DFT results

| Formula | Space group | Case | Theory | Remark | Magnetic moment [μB/atom] |
|---|---|---|---|---|---|
| TmPtSb | F-43m | (110) surface, 4.6 Å film | DFT-r2SCAN | - | 0.6 |
| Cs3KS4 | Immm, #71 | - | r²SCAN+rVV10 | - | 0.0 |
| IrSi4As2 | Cm, #8 | - | DFT-r2SCAN | - | 0.0 |
| MgCrIr2 | P4/mmm, #123 | - | DFT-r2SCAN | - | 0.0 |
| Rb2AgF6 | C2/m, #12 | - | DFT-r2SCAN | - | 0.0 |
| Sc4CuIn3 | P4/mmm, #123 | - | DFT-r2SCAN | - | 0.0 |
| Rb2PaI6 | Fm-3m, #225 | - | r²SCAN+rVV10 | - | 0.0 |
| Ba2TbNbO6 | I4/m, #87 | - | TASK | - | 0.6 |
| Sr8Cu4Mn6O15S4 | C2/m, #12 | - | DFT-r2SCAN | - | 0.2 |
| EuAuP | P63/mmc, #194 | - | DFT-r2SCAN | - | 2.3 |
| Li3(B2H7)(BH4)2 | Cmmm | - | DFT-r2SCAN | - | 0.0 |
| Ba4Ta2S9 | P321, #150 | - | DFT-r2SCAN | - | 0.0 |
| Mn2Au4Zn3 | C2/m, #12 | - | DFT-r2SCAN | - | 0.0 |
| Mn16O3SeF24 | I222 | - | r²SCAN+U | - | 0.0 |
| SrMgSbF | R-3m, #166 | - | r²SCAN+rVV10 | - | 0.0 |
| Ti5Re4Al | R-3m, #166 | - | DFT-r2SCAN | - | 0.0 |
| Li24CaMn3Cl32 | I4/mmm | - | r²SCAN+U | the magnetic order is undecided | 0.1 |
| NiRhCu2 | P4mm, #99 | - | DFT-r2SCAN | - | 0.4 |
| ferrosilite (ferrous metasilicate) | Pbca, #61 | - | revPBE+D3 | D3 may have made this false; it relaxed far from the starting structure; in its own antiferromagnetic order | 0.0 |
| Pb15Tm8SnSb8O48 | P1, #1 | - | r²SCANh | 4f moments left out | 0.0 |
| SrPuF5 | C2/c, #15 | - | DFT-r2SCAN | - | 0.0 |
| Sc6MnRh5 | Immm, #71 | - | DFT-r2SCAN | - | 0.3 |
| pyroxmangite (manganese metasilicate) | - | - | r²SCAN+U | the magnetic order is undecided | 0.0 |
| Li2MgSiSe4 | I-42m, #121 | - | r²SCAN+rVV10 | - | 0.0 |
| MnHf5N6 | C2/m, #12 | - | DFT-r2SCAN | - | 0.0 |
| BaMgCoGa2 | P4/mmm | - | DFT-r2SCAN | - | 0.2 |
| Fe8(AsO4)(PO4)7 | P1 | - | r²SCAN+U | - | 0.0 |
| V5FeRu4 | P4/mmm, #123 | - | DFT-r2SCAN | - | 0.1 |
| Ti2Mn2Co2AlGe | P-4m2, #115 | - | DFT-r2SCAN | doubtful | 1.0 |
| Ti3V2O6 | C2/m, #12 | - | DFT-r2SCAN | - | 0.2 |
| Ta4CrC4 | I4/m, #87 | - | DFT-r2SCAN | - | 0.0 |
| Sr18NiTi6Ge2O36 | Fmmm, #69 | - | DFT-r2SCAN | - | 0.0 |